Computed values

CuZrO₃ (space group Pnma) was studied in DFT (r2SCAN), where its modulus of rigidity (G) equals 48 GPa and its Young's modulus (Y) equals 132 GPa.
TmPtSn (space group P6̄2m) was studied in DFT (r2SCAN), where its modulus of rigidity (G) equals 61.7 GPa, its Young's modulus (Y) equals 159 GPa, its Poisson's ratio equals 0.29, its ρ equals 12.7 g/cm^3, its bulk modulus of elasticity equals 125 GPa and its A_U equals 0.17.
LaFeCoB₂ (space group I4̄m2) was studied in DFT (r2SCAN), where its modulus of rigidity (G) equals 76.9 GPa, its Young's modulus (Y) equals 195 GPa, its Poisson's ratio equals 0.27, its ρ equals 6.83 g/cm^3, its bulk modulus of elasticity equals 138 GPa and its A_U equals 0.99.
Within DFT (r2SCAN), Y₄Ir₂Zn (space group R3̄m) is found to have a modulus of rigidity (G) of 29.6 GPa, a Young's modulus (Y) of 80.3 GPa, a Poisson's ratio of 0.36, a ρ of 8.30 g/cm^3, a bulk modulus of elasticity of 94.1 GPa and an A_U of 0.75.